* nordenskiöldine (CaSn(BO3)2), (0001)-oriented surface, outermost layer a half layer of Ca, subsurface BO3, from the bulk band edges: r2SCAN meta-GGA surface electron affinity 0.30 eV
* LaC6N9 in Cmcm, (001) surface, ending in N over 2 C, from the bulk band edges: r2SCAN meta-GGA surface electron affinity 3.16 eV
* Sc4CSn2 in I4/mmm, (001) surface, 7.4 Å film: r²SCAN+D3(BJ)-ATM surface electron affinity 3.47 eV
* corundum-type chromia, (01-12)-oriented surface, outermost layer O, subsurface Cr, from the bulk band edges: r²SCAN+U surface electron affinity 2.79 eV; vs experiment: Cr2O3 (R-3c): surface electron affinity 3.93 eV
* lanthanum aluminum chromium sulfide La3AlCrS7 in No. 4, (100)-oriented surface, outermost layer La, subsurface LaS2, from the bulk band edges: HSE06 hybrid DFT surface electron affinity 1.75 eV
* LiCaUF8 in I-4, (112) surface, ending in F over F and F, from the bulk band edges: HSE06 hybrid DFT surface electron affinity 5.51 eV
* Cs4B9S9 in No. 2, (001)-oriented surface, outermost layer Cs, subsurface S and Cs, from the bulk band edges: HSE06 hybrid DFT surface electron affinity 0.94 eV
* PrMoO4Br in No. 2, (001)-oriented surface, outermost layer O, subsurface Br and Mo, from the bulk band edges: r2SCAN meta-GGA (remark: 4f levels left out) surface electron affinity 5.20 eV
* La-Ni-Bi compound LaNiBi in No. 216, (111)-oriented surface, outermost layer La, subsurface Ni, from the bulk band edges: r2SCAN meta-GGA surface electron affinity 2.04 eV
* tin(II) oxide carbodiimide (Sn2O(CN2)) in No. 56, (001)-oriented surface, outermost layer a half layer of O, subsurface N, from the bulk band edges: HSE06 hybrid DFT surface electron affinity 3.62 eV
* celestine (strontium sulfate) in No. 62, (001)-oriented surface, d_slab = 10.3 Å: HSE06 hybrid DFT surface electron affinity 1.33 eV
* barium trisulfide (BaS3) in No. 113, (101)-oriented surface, outermost layer S, subsurface Ba, from the bulk band edges: r²SCAN+rVV10 surface electron affinity 2.92 eV
* AgBS2 in C2/c, (010) surface, ending in 2 S over Ag, from the bulk band edges: r²SCAN+rVV10 surface electron affinity 3.88 eV
* Cu2ZnGeTeS3 in No. 8, (010)-oriented surface, outermost layer Cu, subsurface S, from the bulk band edges: HSE06 hybrid DFT surface electron affinity 4.82 eV
* gadolinium copper sulfide GdCuS2 in No. 14, (100)-oriented surface, d_slab = 12.5 Å: HSE12s surface electron affinity 3.20 eV
* LaOBr in P4/nmm, (001) surface, ending in Br over La, from the bulk band edges: r2SCAN meta-GGA surface electron affinity 3.05 eV
* CrSnGeO6 in P42nm, (110) surface, ending in 2 O over O, from the bulk band edges: r²SCAN+U surface electron affinity 6.56 eV